Simulation summary

Ce<sub>3</sub>AlN in Pm-3m was studied in HSE06, where its net magnetisation equals 3.18 μB per formula unit.
UTi<sub>2</sub>O<sub>6</sub> in C2/m was studied in PBEsol+U, where its total magnetic moment per formula unit equals 2.00 μB.